Calculated properties

crystal & symmetry & system & functional & remark & result \\
\hline
C$_{38}$H$_{30}$N$_{2}$O$_{2}$ & P$\bar{1}$ & - & r²SCAN+rVV10 & - & ΔE$_{f}$ -0.01 eV per atom \\
ZrVSi deposited on H-terminated diamond(110) & - & - & r²SCAN with HSE06 band edges & this method failed its lab check & n-type Schottky barrier 4.85 eV; p-type Schottky barrier 0.44 eV \\
Ca$_{2}$N$_{4}$SrW & Pmn2$_{1}$ & - & r²SCAN & - & piezoelectric stress coefficient e$_{33}$ maximized over crystal orientation 1.32 C/m²; highest longitudinal piezoelectric charge constant d 47.2 pC/N; maximum shear piezoelectric charge constant 57.5 pC/N; hydrostatic charge coefficient d$_{h}$ (absolute value) 14.0 pC/N; maximum longitudinal g coefficient 259 mV m/N; (k_t²)_max 17.1 % \\
BRu$_{3}$Ta & Pm$\bar{3}$m & - & r²SCAN & - & cell volume per atom 13.2 Å³ per atom \\
Co$_{3}$Zn$_{4}$ & R$\bar{3}$m & - & r²SCAN & doubtful: the cells may differ in a second way, such as a distortion that only some of them made, so their differences needn't come from the stated change & density ρ 8.361 g/cm^3; average distance from each atom to its closest neighbor 2.468 Å; unit-cell edge length a 4.101 Å; c-axis length 17.93 Å; mean radius of the first coordination shell around the cobalt site 2.627 Å \\
C$_{2}$HfTa$_{3}$ & P$\bar{3}$m1 & - & r²SCAN & - & shear elastic modulus 140 GPa; Young modulus 349 GPa; Poisson ratio (ν) 0.25; density ρ 14.4 g/cm^3; bulk modulus (K) 233 GPa; universal elastic anisotropy (A$_{U}$) 1.0 \\
RaGa2Br8 & C2/m & - & HSE06 & - & calculated electronic band gap 4.25 eV \\
MgCoAs & Pnma & (110) surface, 6.7 Å film & r²SCAN & doubtful & average distance from each atom to its closest neighbor 2.406 Å; slab thickness between the outermost nuclei 6.673 Å; min. internuclear distance 2.221 Å \\
Al$_{3}$MgPd$_{4}$ & P4/mmm & - & r²SCAN & - & shear elastic modulus 54.0 GPa; Young modulus 145 GPa; Poisson ratio (ν) 0.34; density ρ 7.59 g/cm^3; bulk modulus (K) 150 GPa; universal elastic anisotropy (A$_{U}$) 1.6 \\
C10H15N3O5 & P21 & - & r²SCAN+rVV10 & - & Bader partial charge averaged over C sites 0.65 e; Bader partial charge averaged over H sites 0.23 e; Bader partial charge averaged over O sites -1.19 e; Bader partial charge averaged over N sites -1.32 e \\
RbKSnBr4 & I4mm & - & r²SCAN+rVV10 & - & effective mass of conduction electrons within the a–b plane 0.18 m₀; electron mass parallel to the c-axis 8.2 m₀ \\
AgCu$_{2}$PS$_{4}$ & I$\bar{4}$2m & missing S atom (VS), defect formation energy minimized over growth conditions & r²SCAN with HSE06 band edges & - & ΔE$_{f}$(q = 0) with the Fermi energy at the VBM 0.93 eV; ΔE$_{f}$(q = -1) with the Fermi energy at the VBM 3.16 eV; ΔE$_{f}$(q = -2) with the Fermi energy at the VBM 5.02 eV \\